Simulation summary

1. molybdenum(100)/molybdenum disulfide monolayer contact: r²SCAN+rVV10 (remark: the sheet didn't stay whole) W_ad (unrelaxed) 2.446 J m-2, interface distance d 1.958 Å, work function Φ of the contact 3.901 eV, vacuum level change (sheet-covered minus bare surface) 0.921 eV